With HISS+SOC, we obtain for In5N2PAs2 (space group Cm) an electron band mass of 0.05 m_e.
Calculations on Ba2OF2 (space group Ibam) with r2SCAN yield an average volume per atom of 24 Å³/atom.
With r2SCAN, we obtain for Sc4AsSeS2 (space group P2/m) a G of 59.3 GPa, a Young's modulus of 147 GPa, a negative ratio of transverse to axial strain of 0.24, a mass density of 4.34 g/cm³, a K of 96.0 GPa and a universal elastic anisotropy (A_U) of 0.80.
Calculations on Mg3Zn2Sn (space group P4/mmm) with r2SCAN yield a volume-normalized absorption cross section of a small nanosphere in water (400–700 nm) of 8.5 μm²/μm³ and a volume-normalized absorption cross section of a small nanosphere in water (700–1350 nm) of 1.1 μm²/μm³.
With r2SCAN, we obtain for MgHfSn2 (space group R-3m) an average Bader volume per Mg atom of 7.7 Å^3, an average Bader volume per Hf atom of 19.1 Å^3 and an average Bader volume per Sn atom of 32.0 Å^3.
With HSE06, we obtain for Al on Zn's site next to Cl on S's site in zinc-blende ZnS (space group F-43m) (remark: the host may rearrange around Al_Zn–Cl_S(0); shallow levels aren't counted) a min. stable charge state of 0 e.
Calculations on the (101) surface of Sc2Cu2Bi (space group P4/mbm) (5.0 Å film) with r2SCAN yield an average nearest-neighbor distance ⟨d_NN⟩ of 2.562 angstrom, a separation of the film's two opposite outermost atomic planes of 4.084 angstrom and a shortest interatomic distance of 2.380 angstrom.
Calculations on TaRhNi4 (space group F-43m) with SevenNet-0 (machine-learned potential) yield a polycrystalline P-wave velocity of 5.152 km/s, a transverse sound velocity v_t of the polycrystalline aggregate of 2.334 km/s and an elastic Debye temperature θ_D of 340.0 K.
With r2SCAN+rVV10, we obtain for Cu3Au (111) in contact with PbWO4 (101) (scheelite type) a separation between the metal and substrate slabs of 2.25 angstrom.
Calculations on Fr2HoAgBr6 (space group Fm-3m) with r2SCAN+rVV10 (remark: 4f levels left out) yield an energy above hull (E_hull) of 0.0 meV atom⁻¹, a mass density of 5.72 g/cm³ and a formation energy with SOC of -1.800 eV atom⁻¹.
With r2SCAN, we obtain for Zr3Fe4Sn4 (space group Pnma) a number of electrons in occupied 4d states per Zr atom of 3.2, an occupied Zr 4d band center relative to the Fermi level of -2.13 eV, a number of electrons in occupied 3d states per Fe atom of 6.8, an occupied Fe 3d band center relative to the Fermi level of -2.65 eV, a number of electrons in occupied 5s states per Sn atom of 1.4 and an occupied Sn 5s band center relative to the Fermi level of -8.25 eV.
With r2SCAN+rVV10, we obtain for Imm2 Cu2SnTe3(101) on P42/nmc HfO2(101), fit 2 (remark: this method failed a lab check: work of separation) a work of separation W_sep of 0.644 J m-2.